Simulation summary

Compound; Symmetry; Functional; Density of states at the Fermi level [per eV per atom]
Ca2ZrIr4Ga3; P-4m2, #115; r2SCAN meta-GGA; 0.55
Ta2PtSe4S2; C2/m, #12; r2SCAN+rVV10; 0.15
Sr2ScP2; Ibam; r2SCAN+rVV10; 0.29
VRuAg2; P4/nmm; r2SCAN meta-GGA; 0.50